r2SCAN+rVV10 gives Cmcm ZrGe2(010) on Pnma Bi2S3(100) a minimum atom–atom distance between film and substrate of 2.54 Å.
r2SCAN+rVV10 gives the tetragonal Ti5Te4(100)/pyrite-type RuTe2(110) interface a minimum atom–atom distance between film and substrate of 2.16 Å and an interface dipole barrier of -0.859 eV.
r2SCAN+rVV10 gives the anti-ThCr2Si2-type Gd2BiO2(001)/monoclinic ZrSe3(001) interface a minimum atom–atom distance between film and substrate of 2.88 Å and an interface dipole barrier of -0.86 eV.
r2SCAN+rVV10 gives the body-centered tetragonal In(101)/cubic Rb2PtCl6(111) interface a minimum atom–atom distance between film and substrate of 2.81 Å and an interface dipole barrier of -0.970 eV.
r2SCAN+rVV10 predicts that the body-centered tetragonal In(101)/orthorhombic Ta3N5(110) interface has a minimum atom–atom distance between film and substrate of 2.26 Å and an interface dipole barrier of -0.25 eV.
r2SCAN+rVV10 gives Fm-3m NdTe(100) on Pbcn AlTaO4(001) a minimum atom–atom distance between film and substrate of 2.34 Å and an interface dipole barrier of -1.14 eV.
r2SCAN+rVV10 gives the tetragonal MnPd(001)/cubic RuS2(100) interface a minimum atom–atom distance between film and substrate of 2.33 Å and an interface dipole barrier of -0.03 eV.
r2SCAN+rVV10 predicts that P63/mcm Zr5Al3C(10-10) on Pmc21 AlInN2(100) [wurtzite (11-20)] has a minimum atom–atom distance between film and substrate of 1.82 Å and an interface dipole barrier of 0.40 eV.
r2SCAN+rVV10 gives the pyrochlore Bi2Ir2O7(111)/ε-GaSe(0001) interface a minimum atom–atom distance between film and substrate of 2.51 Å and an interface dipole barrier of 0.03 eV.
r2SCAN+rVV10 gives the SiO2(001) [P41212]/hexagonal CdS(11-20) interface a minimum atom–atom distance between film and substrate of 2.15 Å.
r2SCAN+rVV10 predicts that the tetragonal TiH2(112)/TiO2(100) [P42/mnm] interface has a minimum atom–atom distance between film and substrate of 1.91 Å and an interface dipole barrier of -2.20 eV.
r2SCAN+rVV10 gives the rhombohedral Zr3O(0001)/hexagonal AlN(11-20) interface a minimum atom–atom distance between film and substrate of 2.36 Å and an interface dipole barrier of 0.928 eV.
r2SCAN+rVV10 gives the hexagonal Nd(0001)/cubic RbBr(100) interface a minimum atom–atom distance between film and substrate of 3.19 Å and an interface dipole barrier of 1.95 eV.
r2SCAN+rVV10 predicts that the hexagonal ZrB2(10-11)/monoclinic ScNbO4(010) interface has a minimum atom–atom distance between film and substrate of 1.45 Å and an interface dipole barrier of 0.207 eV.
r2SCAN+rVV10 gives the cubic FeRh(100)/orthorhombic Ba3P4(100) interface a minimum atom–atom distance between film and substrate of 2.33 Å and an interface dipole barrier of 0.68 eV.
r2SCAN+rVV10 gives P63/mmc Sr(0001) on R3m ZrCl2(0001) a minimum atom–atom distance between film and substrate of 3.02 Å and an interface dipole barrier of -0.88 eV.
r2SCAN+rVV10 gives the hexagonal TaB2(10-12)/tetragonal ZnF2(100) interface a minimum atom–atom distance between film and substrate of 2.00 Å and an interface dipole barrier of -1.17 eV.
r2SCAN+rVV10 gives the trigonal GeO2(10-11)/C-type Lu2O3(100) interface a minimum atom–atom distance between film and substrate of 1.71 Å.
r2SCAN+rVV10 predicts that the cubic ZrRh3(111)/hexagonal MoS2(0001) interface has a minimum atom–atom distance between film and substrate of 2.31 Å and an interface dipole barrier of -0.255 eV.
r2SCAN+rVV10 gives the cubic Mo3Ga(100)/tetragonal Zr3GeO8(001) interface a minimum atom–atom distance between film and substrate of 2.03 Å and an interface dipole barrier of -0.423 eV.
r2SCAN+rVV10 gives the cubic LaS(100)/cubic SrZrO3(100) interface a minimum atom–atom distance between film and substrate of 2.49 Å and an interface dipole barrier of 1.28 eV.
r2SCAN+rVV10 gives the tetragonal NbPd3(112)/rhombohedral CuAlO2(11-20) interface a minimum atom–atom distance between film and substrate of 1.98 Å and an interface dipole barrier of 1.39 eV.
r2SCAN+rVV10 predicts that the rhombohedral RbLaS2(0001)/SiO2(100) [P43212] interface has a minimum atom–atom distance between film and substrate of 2.13 Å and an interface dipole barrier of -7.46 eV.
r2SCAN+rVV10 gives the η′-Cu6Sn5(110)/rock-salt KH(100) interface a minimum atom–atom distance between film and substrate of 1.61 Å and an interface dipole barrier of 3.06 eV.